First-principles data

When holes in Y3Ga5TiO14 (P321) is calculated with HSE06 with spin–orbit coupling, the thermopower at 300 K for a doping level of 1e+18 cm⁻³ is 667 uV/K, the thermopower at 300 K for a doping level of 1e+19 cm⁻³ is 468 uV/K, the thermopower at 300 K for a doping level of 1e+20 cm⁻³ is 271 uV/K and the thermopower at 300 K for a doping level of 1e+21 cm⁻³ is 83 uV/K.

When holes in Na5Zr2F13 (C2/m) is calculated with HSE06 with spin–orbit coupling (remark: The holes are so heavy that they may hop rather than move in bands, which the calculation assumes), the thermopower at 300 K for a doping level of 1e+18 cm⁻³ is 784 uV/K, the thermopower at 300 K for a doping level of 1e+19 cm⁻³ is 586 uV/K, the thermopower at 300 K for a doping level of 1e+20 cm⁻³ is 387 uV/K and the thermopower at 300 K for a doping level of 1e+21 cm⁻³ is 186 uV/K.

We ran r2SCAN with spin–orbit coupling on holes in GaNbO4 (C2/m) and found that its thermopower at 300 K for a doping level of 1e+18 cm⁻³ is 750 uV/K, its thermopower at 300 K for a doping level of 1e+19 cm⁻³ is 552 uV/K, its thermopower at 300 K for a doping level of 1e+20 cm⁻³ is 353 uV/K and its thermopower at 300 K for a doping level of 1e+21 cm⁻³ is 158 uV/K.

We ran r2SCAN with spin–orbit coupling on hole carriers in monoclinic HgMg2Te3 (Cc) and found that its thermopower at 300 K for a doping level of 1e+18 cm⁻³ is 514 uV/K, its thermopower at 300 K for a doping level of 1e+19 cm⁻³ is 319 uV/K, its thermopower at 300 K for a doping level of 1e+20 cm⁻³ is 143 uV/K and its thermopower at 300 K for a doping level of 1e+21 cm⁻³ is 42 uV/K.